Calculated properties

Q: What does HSE06 give for rhombohedral SnFeBiSrO₆ (R3) (remark: not the ground state)?
A: The net magnetic moment is 5.0 μB/formula unit.

Q: What does vdW-DF-C09 give for hexagonal SnMn₃ (P6₃/mmc) (remark: other calculations of this phase find no net moment)?
A: The net magnetic moment is 4.86 μB/formula unit.

Q: What does r²SCAN+rVV10 give for orthorhombic SnZrO₄ (Pmn2₁)?
A: The net magnetic moment is 0.00 μB/formula unit.

Q: What does PBE give for hexagonal CrScB₂ (P6₃/mmc)?
A: The net magnetic moment is 0.00 μB/formula unit.

Task: estimate the r2SCAN result for hexagonal Pr₂Ca (P6₃/mmc) (remark: 4f moments left out).
Answer: net magnetic moment 0.16 μB/formula unit

Q: What does r2SCAN give for Na3TlBr4 (Pm-3m)?
A: The net magnetic moment is 0.00 μB/formula unit.

Task: estimate the PBE result for rhombohedral Cd₂Pt₂MnCr (R3m) (remark: not the ground state).
Answer: net magnetic moment 8.51 μB/formula unit

Task: estimate the r2SCAN result for tetragonal Al₈GaAu₃ (I4/mmm).
Answer: net magnetic moment 0.00 μB/formula unit